Calculated properties

r2SCAN+rVV10 predicts that WC-type ZrSe has a volume of the unit cell (Z = 1) of 39.85 Å³.
DFT (PBEsol) gives WPtP (space group Pnma, no. 62) a unit-cell volume (Z = 4) of 172.1 Å³.
DFT (r2SCAN) gives Li3Zn2SbO6 (space group C2/m, no. 12) a cell volume V (Z = 2) of 230.4 Å³ and a volume per atom of 9.600 Å³.
DFT (r2SCAN) gives Ag5Sb3 (space group Cmmm, no. 65) a conventional cell volume (16 atoms) of 336.8 Å³.
DFT (PBEsol) gives Sr2PdGa3 (space group Fmmm, no. 69) a cell volume V of 1169 Å³ and a number of atoms in the cell of 48.
hybrid DFT (HSE06) gives InCuTiCl6 (space group P312, no. 149) a unit cell volume of 247.9 Å³, a number of formula units Z of 1 and a volume per atom of 27.55 Å³.
PBE+SOC gives KI (space group Fm-3m, no. 225) a unit cell volume of 367.2 Å³, a number of formula units Z of 4 and a volume per atom of 45.90 Å³.
DFT (r2SCAN) predicts that K2AgVS4 (space group Fddd, no. 70) has a unit cell volume (64 atoms) of 1684 Å³.
PET-OMat-S (machine-learned potential) gives Ta3W3N4 (space group P4mm, no. 99) a volume of the unit cell (Z = 1) of 118.8 Å³ and a volume per atom of 11.88 Å³.
rSCAN predicts that 2H-SiGe has a volume of the unit cell of 85.64 Å³ and a number of formula units Z of 2.
HISS predicts that Ti6InSi (space group P-6m2, no. 187) has a volume of the conventional unit cell of 131.3 Å³, a number of formula units Z of 1 and a volume per atom of 16.41 Å³.
DFT (PBEsol) gives AuIn2Sb2 (space group P2/c, no. 13) a volume of the unit cell of 244.1 Å³ and a number of atoms in the cell of 10.
DFT (r2SCAN) gives Y2PO (space group Pmmn, no. 59) a cell volume V of 160.0 Å³ and a number of formula units Z of 2.
DFT (r2SCAN) predicts that TbWO4Br (space group P-1) has a unit cell volume of 503.4 Å³, a number of formula units Z of 4 and a volume per atom of 17.98 Å³.
DFT (r2SCAN) predicts that Y4Al4O11 (space group P1, no. 1) has a unit cell volume of 202.9 Å³, a number of atoms in the cell of 19 and a volume per atom of 10.68 Å³.
DFT (PBEsol) predicts that MgCuGe (space group P4/nmm, no. 129) has a unit cell volume of 97.08 Å³ and a number of formula units Z of 2.
MACE-MPA-0 (machine-learned potential) predicts that Ru2Ni (space group C2/m) has a volume of the conventional unit cell (12 atoms) of 155.6 Å³.
HSE06+D3 predicts that BaMg2Bi2 (space group R-3m, no. 166) has a cell volume V (hexagonal axes, Z = 3) of 485.7 Å³ and a volume per atom of 32.38 Å³.
GFN1-xTB (tight binding) gives TaSi4Ge5 (space group Cm, no. 8) a unit-cell volume (Z = 2) of 457.0 Å³ and a volume per atom of 22.85 Å³.
rev-vdW-DF2 predicts that Ta2WTeS5 (space group Cm, no. 8) has a conventional cell volume (18 atoms) of 370.9 Å³.
DFT (r2SCAN) gives MnTiTe2 (space group R-3m, no. 166) a conventional cell volume (hexagonal axes, Z = 3) of 296.5 Å³.
DFT (r2SCAN) predicts that Ge4SSe3 (space group P4/mmm) has a volume of the unit cell (8 atoms) of 172.2 Å³.
DFT (r2SCAN) predicts that Hf3WC4 (space group P63/mmc, no. 194) has a volume of the unit cell of 188.8 Å³, a number of atoms in the cell of 16 and a volume per atom of 11.80 Å³.
DFT (PBEsol) predicts that WTi2VO8 (space group Pm, no. 6) has a unit cell volume (12 atoms) of 125.2 Å³ and a volume per atom of 10.43 Å³.
DFT (r2SCAN) predicts that ThNb2N4 (space group Cmcm, no. 63) has a unit cell volume of 347.2 Å³ and a number of formula units Z of 4.
SevenNet-l3i5 (machine-learned potential) gives Rh2CoSb (space group I4/mmm, no. 139) a cell volume (8 atoms) of 118.8 Å³.
DFT (PBEsol) gives Sr4Ca4MgAg3 (space group P1, no. 1) a conventional cell volume of 418.9 Å³ and a number of atoms in the cell of 12.
HISS gives Hf2TiGe2 (space group P4/mbm, no. 127) a unit cell volume (Z = 2) of 177.0 Å³ and a volume per atom of 17.70 Å³.
rigid-ion Morse (force field) predicts that Mg4Zn3O7 (space group R3m) has a conventional cell volume (hexagonal axes) of 391.4 Å³, a number of atoms in the cell of 42 and a volume per atom of 9.320 Å³.
PBE+U predicts that Ag2CdVF8 (space group I-4, no. 82) has a unit-cell volume of 332.9 Å³ and a number of formula units Z of 2.
HSEsol predicts that MnInAlSe4 (space group I-4, no. 82) has a volume of the conventional unit cell (14 atoms) of 368.1 Å³ and a volume per atom of 26.29 Å³.
DFT (r2SCAN) predicts that La2YC (space group P-3m1, no. 164) has a unit cell volume of 120.5 Å³ and a number of atoms in the cell of 4.